Calculated properties

Q: What does DFT (PBEsol) give for SnPb2Mg2S5 in R-3m, rhombohedral?
A: The cell volume (hexagonal axes) is 659.1 Å³ and the number of atoms in the cell is 30.

Task: estimate the r2SCAN meta-GGA result for K3H2F in P-3m1.
Answer: unit-cell volume 126.3 Å³, number of atoms in the cell 6 and volume per atom 21.04 Å³

Task: estimate the DFT-LDA result for CdAuTlS2 in P2/c, monoclinic.
Answer: unit cell volume 235.2 Å³, number of atoms in the cell 10 and volume per atom 23.52 Å³

Task: estimate the DFT-LDA result for AgKAsCl6 in C2, monoclinic.
Answer: conventional cell volume (Z = 2) 469.6 Å³